When V$_5$Pt in Cmmm is calculated with MACE-MPA-0 (machine-learned potential), the K$_0$ is 215 GPa.
We ran DFT (r2SCAN) on Gd$_4$IrIn in F-43m and found that its mean atomic volume is 27.2 Å3/atom.
When a nanosheet of Nb$_2$W$_2$O$_{11}$ in R-3m (1L nanosheet) is calculated with PET-OMat-S+D3(BJ) (machine-learned potential), the cleaving energy is 0.41 J/m2.
We ran DFT (r2SCAN) on MnPtPaO6 in C2/c, No. 15 and found that its Néel temperature T$_N$ is 56 K, its T$_{MF}$ is 67 K, its Θ$_{CW}$ is 12 K, its bandwidth of spin-wave excitations is 13 meV, its highest magnon speed is 3.5 km/s and its minimum spin-wave velocity is 2.1 km/s.
When Ba$_2$MgPd$_3$As$_4$ in P-4m2 is calculated with DFT (r2SCAN), the mean net atomic charge of Ba from Bader analysis is 1.29 e, the mean net atomic charge of Mg from Bader analysis is 1.59 e, the mean net atomic charge of Pd from Bader analysis is -0.41 e and the mean net atomic charge of As from Bader analysis is -0.74 e.
When C$_{18}$H$_{14}$F$_4$I$_2$N$_2$S$_2$ in P-1 is calculated with r²SCAN+rVV10, the hull distance is 279 meV atom⁻¹, the atomization energy per atom is 4.82 eV per atom, the density ρ is 2.08 g/cm³ and the formation energy E$_f$ calculated with spin–orbit coupling (SOC) is -0.206 eV per atom.
We ran hybrid DFT (HSE06) on a vacancy–Si defect pair (VY–SiY) in cubic yttrium sesquioxide in Ia-3 and found that its binding energy of the complex (Fermi level in the middle of the gap, positive if bound) is 1.39 eV.
We ran r²SCAN+rVV10 on the vanadium aluminum carbide (0001) (P6$_3$/mmc)/silver thioarsenate (010) (Pmn2$_1$) interface (remark: this method failed a lab check: work of separation) and found that its work of interfacial separation is 3.49 J/m2.
We ran r²SCAN with HSE06 band edges on ErPt3 on ZnO(000-1) (remark: this method failed its lab check; 4f levels left out) and found that its p-type barrier height is 2.57 eV.
We ran DFT (r2SCAN) on HfTa2W8 in C2/m and found that its lattice parameter along the a axis is 16.43 Å, its b-axis lattice constant is 3.194 Å, its unit-cell parameter c is 7.210 Å, its density ρ is 18.32 g/cm³, its mean nearest-neighbour distance is 2.744 Å and its ∠(a, c) of the conventional cell is 105.4 degrees.
We ran r²SCAN+U+rVV10 on SnVF$_4$ in Pc and found that its formation enthalpy is -2.70 eV per atom.
We ran r²SCAN+rVV10 with HSE06 band edges on Co on Sm's site in CsSmSiS4 in P212121 (remark: 4f levels left out) and found that its transition level ε(2+/0) measured from the VBM is 0.73 eV, its transition level ε(2+/0) measured down from the CBM is 3.08 eV, its transition level ε(0/−) measured from the VBM is 1.57 eV, its transition level ε(0/−) measured down from the CBM is 2.25 eV, its transition level ε(−/2−) measured from the VBM is 3.17 eV and its transition level ε(−/2−) measured down from the CBM is 0.65 eV.
We ran r²SCAN+rVV10 with HSE06 band edges on interstitial H in Ag2ZnSnTe4 in I-4 (in the growth that favours it most) and found that its E$_f$(q = +1, E$_F$ = E$_{VBM}$) is 1.26 eV and its E$_f$(q = -1, E$_F$ = E$_{VBM}$) is 2.46 eV.
We ran DFT (r2SCAN) on Li$_4$SiSe$_4$ in Cmcm and found that its hull distance is 45 meV atom⁻¹, its atomization energy per atom is 3.48 eV per atom and its density ρ is 3.22 g/cm³.
We ran DFT (r2SCAN) on HgBeSe$_2$ in Pna2$_1$ and found that its binding energy E$_b$ of the Frohlich hole polaron is 26 meV and its binding energy E$_b$ of the Frohlich electron polaron is 13 meV.
When In$_2$Ga$_2$NSb$_3$ in P3m1 is calculated with PBEsol+D3(BJ), the N(E) within ~0.2 eV of E$_F$ is 0.187 states/eV per atom.